DFT results

| formula | space group | system | theory | cubic-to-harmonic force ratio in percent at classical thermal displacements | 4ph percentage of the scattering rate of heat-carrying modes | coherences' conductivity κ$_{C}$ as a percentage of total lattice thermal conductivity |
|---|---|---|---|---|---|---|
| MgCu$_{2}$O$_{4}$ | R3m, #160 | at T = 300 K | r²SCAN | 18 | 6 | 3 |
| cesium metaniobate | P2$_{1}$/c, #14 | at T = 600 K | r²SCAN | 22 | 17 | 56 |